crystal & space group & case & theory & remark & result \\
\hline
NbV₃W₂ & Cmmm & - & r2SCAN & - & permittivity at 633 nm (ε1) 2.7; permittivity at 633 nm (ε2) 26 \\
marcasite-type FeSe2 & Pnnm & (101) surface, ending in Se over Fe, from the bulk band edges & HSE06 & - & surface ionization energy 5.36 eV \\
Zn0.25Mn0.75Se & F-43m & random alloy & r2SCAN & - & formation energy -0.91 eV per atom \\
RbBiSeS & R3m & - & r²SCAN+rVV10 & - & volume 29.9 Å³ per atom \\
ordered GeSe₀.₇₅S₀.₂₅ & P1̄ & vanadium on the germanium site, site 2i at 0.24 0.62 0.62, in the growth that favours it most & r²SCAN+rVV10 with HSE06 band edges & - & formation energy with Fermi level at valence band top (charge +1) 1.44 eV; formation energy with Fermi level at valence band top (charge 0) 1.41 eV; formation energy with Fermi level at valence band top (charge -1) 2.93 eV \\
YPtCuGa₂ & P4/nmm & - & r2SCAN & - & states at the Fermi level per eV per atom of its element (Y 4d) 0.91; states at the Fermi level per eV per atom of its element (Pt 5d) 0.32; states at the Fermi level per eV per atom of its element (Cu 3d) 0.13; states at the Fermi level per eV per atom of its element (Ga 4s) 0.045; states at the Fermi level per eV per atom of its element (Ga 4p) 0.57 \\
V₃Al & P4/mmm & -1.6% biaxial strain in the (100) plane & PBEsol & without LO-TO splitting & highest zone-center phonon frequency 344 cm⁻¹ \\
InAl₂P₂As & Cm & - & LDA & - & formation energy -0.45 eV per atom \\
YZrAs₂ & R3̄m & - & r2SCAN & - & electrons per atom (filled shells, Y 4d) 2.1; electrons per atom (filled shells, Zr 4d) 2.9; band centre from the Fermi level (filled shells, Zr 4d) -3.22 eV; electrons per atom (filled shells, As 4s) 1.5; band centre from the Fermi level (filled shells, As 4s) -11.50 eV; electrons per atom (filled shells, As 4p) 3.9 \\
HgAlIO6 & P-31c & - & r2SCAN & - & electron mass (in the ab plane) 0.29 m_e; electron mass (along c) 0.30 m_e \\
TlPbI₃ & R3̄ & - & r2SCAN & - & lowest optical phonon at the zone centre (negative if imaginary) 20.72 cm⁻¹ \\
MoCr2MnAl2 & P4mm & - & r2SCAN & - & calculated band gap 0.00 eV \\
SnPt₃SSe₇ & P3m1 & neutral V_{Se} defect (site 4 of 7), 36-atom cell & r2SCAN & - & density of states within about 0.4 eV of the Fermi level 0.193 states/eV per atom \\
SrMg₂TeO₆ & R3̄ & - & r²SCAN+D4 & without LO-TO splitting & highest zone-center phonon frequency 755 cm⁻¹ \\
FrNa₂P & Pmmn & - & PET-MAD-S 1.6 (machine-learned potential) & - & bulk modulus 20 GPa \\
K₃Na₃Nb₈P₅O₃₅ & R32 & F_{O} defect (site 6 of 7), 1 in 35 & PBEsol & - & substitution energy 0.73 eV \\
CrIr4 & I4/m & - & PBEsol & - & bulk modulus 368 GPa \\
Co₂AlGe & P4/mmm & - & r2SCAN & - & lowest optical phonon at the zone centre (negative if imaginary) 167.6 cm⁻¹ \\
Ti4Cr & I4/m & - & r2SCAN & - & lowest optical phonon at the zone centre (negative if imaginary) 54.33 cm⁻¹ \\
La₆CBi₂N & Fm3̄m & - & r²SCAN+rVV10 & metallic, and in good metals electrons carry most of the heat & bulk over shear modulus 1.78; longitudinal sound speed 4.03 km/s; transverse sound speed 2.28 km/s; mean sound speed 2.54 km/s; Debye temperature 251 K; minimum lattice thermal conductivity 0.53 W/(m K) \\
film of Pd (110) (Fm3̄m) on ZrB₂ (101̄1) (P6/mmm) & - & - & r²SCAN+rVV10 & - & work of separation 4.04 J/m²; shortest distance across 2.16 Å; contact potential 0.735 eV \\
LiFe(AsO₄)(CO₃) & P1 & - & r²SCAN+U & - & electron mass (along a) 14 m_e \\
TaRh₃–6H-SiC (0001) interface & - & - & r2SCAN & - & interface energy 1.02 J/m² \\
SrPd₂Pt & R3̄m & - & r2SCAN & - & mean Bader basin volume (Sr) 17.4 Å³; mean Bader basin volume (Pd) 19.3 Å³; mean Bader basin volume (Pt) 21.3 Å³ \\
ScMgRuPt & F4̄3m & - & r2SCAN & - & wavelength (dip in reflectance) 400 nm; reflectance (dip in reflectance) 39 % \\
MgNiRh₄In₂ & P4/mmm & - & r2SCAN & - & field gradient Vzz (Mg) -0.08 ×10²¹ V/m²; field gradient's asymmetry (Mg) 0.00; quadrupole coupling size (Mg) 0.386 MHz; highest NQR line (Mg) 0.116 MHz; field gradient Vzz (Ni) 2.06 ×10²¹ V/m²; field gradient's asymmetry (Ni) 0.00 \\
Mo₅O₁₂ & R3̄c & - & r²SCAN+U & - & volume 18.9 Å³ per atom \\
La₃Bi₂Se & Immm & - & r2SCAN & - & volume 34.1 Å³ per atom \\
LuTaO₄ & P2/c & - & HSE06+BSE & doubtful & binding energy of the lowest direct exciton 1.100 eV; energy of the lowest bright exciton 5.183 eV; refractive index at 589 nm with excitons 2.180 \\
La₈Ir₃PdAu₄ & R3̄m & - & r2SCAN & metallic, and in good metals electrons carry most of the heat & bulk over shear modulus 2.59; longitudinal sound speed 3.21 km/s; transverse sound speed 1.62 km/s; mean sound speed 1.82 km/s; Debye temperature 178 K; minimum lattice thermal conductivity 0.39 W/(m K) \\
Mg₃Ni₂ & R3̄ & - & r2SCAN & - & elastic constant (C11) 115 GPa; elastic constant (C12) 50.6 GPa; elastic constant (C13) 38.3 GPa; elastic constant (C33) 125 GPa; elastic constant (C44) 22.1 GPa; elastic constant (C14) -1.8 GPa \\
MgRhSb & F4̄3m & Ca_{Mg} defect, 1 in 8 & TM & - & substitution energy -0.08 eV \\